DFT results

tetragonal Br4Cs2O2Os (I4/mmm); r2SCAN; r2SCAN-calculated gap in the absence of spin-orbit effects: 1.86 eV
CaMgSnAs2 (Cmc21); r2SCAN; r2SCAN-calculated gap in the absence of spin-orbit effects: 1.10 eV